First-principles data

BaAg₂Ga₃ (Cmcm, #63) by r2SCAN → density of electronic states at εF 0.26 per eV per atom